DFT results

r2SCAN gives Ti2Be2Ga (space group Cmmm) a density ρ of 4.74 g/cm3, an energy above the convex hull of competing phases of 7 meV atom⁻¹, an energy of cohesion of 4.33 eV per atom and an electronic density of states at the Fermi level N(E_F) of 0.39 per eV per atom.
r2SCAN predicts that In2SiO5 (space group Pnnm, #58) has a relative change in cell parameter a (%) for a relative volume change of 1% of 0.65, a percent change in lattice parameter b per 1% change in volume of 0.20 and a percent change in lattice parameter c per 1% change in volume of 0.15.
r²SCAN+rVV10 gives K3I2Br (space group P-3m1, #164) a calculated minimum direct band gap of 4.45 eV and a calculated band-gap energy (incl. SOC) of 4.14 eV.
r²SCAN+rVV10 predicts that the (111) PdGdSi3 surface (space group P2/m, #10) has a specific surface energy of 1.33 J/m2.
r²SCAN + SOC gives ThKBr5 (space group Cmcm, #63) a VB spin splitting of 0.00 meV, a VB spin-splitting coefficient α of 0.00 eV Å, a magnitude of the conduction-band spin splitting of 0.00 meV and a SOC-induced spin-splitting parameter α (conduction band) of 0.00 eV Å.
r²SCAN+rVV10 gives GaSb(100) deposited on SnSe(010) (Cmcm) an interfacial work of separation of 0.53 J/m2, a shortest nearest-neighbour distance across the interface of 2.62 Å and an interfacial dipole shift of 0.44 eV.
HSE06 gives SnHfTe4 (space group Cmc2_1, #36) a calculated minimum direct band gap of 0.68 eV, a calculated band-gap energy (incl. SOC) of 0.50 eV and a calculated lowest direct bandgap including spin-orbit interaction of 0.57 eV.
r2SCAN predicts that MoMnLiO4F (space group Cc, #9) has a max. AM spin splitting of 0.30 eV, an average altermagnetic (AM) splitting of opposite-spin bands of 0.079 eV and an energy of the lowest non-altermagnetic order relative to the lowest altermagnetic order of 1.0 meV per magnetic atom.
r2SCAN predicts that beryllium silicate (Be2SiO4) (space group Pnma, #62) has a κ_L along a at 300 K (BTE, r2SCAN) of 53.82 W/(m·K), a lattice contribution to the thermal conductivity along b at 300 K (Boltzmann transport, r2SCAN meta-GGA) of 56.39 W/(m·K), a r2SCAN BTE lattice thermal conductivity along c at 300 K of 82.82 W/(m·K), a Λ at κ_cum/κ_L = 0.5 (r2SCAN phonon BTE, 300 K) of 131.6 nm, an isotopically pure average lattice thermal conductivity at 300 K (r2SCAN, BTE) of 65.41 W/(m·K) and a four-phonon scattering fraction for heat-carrying modes at 300 K from the Boltzmann transport equation with r2SCAN of 2.0 %.
r2SCAN gives Al2Ca3As4 (space group C2/c, #15) ((010)-plane biaxial strain: -1.2%) (remark: without LO-TO splitting) a maximum zone-center phonon frequency (no LO-TO splitting) of 374 cm^-1.
r2SCAN gives CuTi4Zr (space group P4/mmm, #123) a shortest Ti–Cu bond length of 2.69 Å, a minimum Ti–Ti interatomic distance of 2.82 Å and a minimum Zr–Zr interatomic distance of 2.93 Å.
r²SCAN+rVV10 gives RuTlK2Br6 (space group P-1, #2) a Ru spin moment magnitude (with SOC) of 0.77 Bohr magnetons.